| formula | symmetry | functional | result |
|---|---|---|---|
| VCr3Ga2C2 | P3m1 | DFT-r2SCAN | EFG tensor eigenvalue Vzz for V 2.02 ×10²¹ V/m²; quadrupole asymmetry parameter for vanadium 0.44; absolute value of eQV_zz/h at the vanadium nucleus 2.54 MHz; highest-frequency V NQR line 0.534 MHz |
| triclinic C22H32N2NiO10 | P1 | r²SCAN+rVV10 | EFG tensor eigenvalue Vzz for Ni -5.09 ×10²¹ V/m²; quadrupole asymmetry parameter for nickel 0.80; absolute value of eQV_zz/h at the nickel nucleus 19.9 MHz; highest-frequency Ni NQR line 11.0 MHz |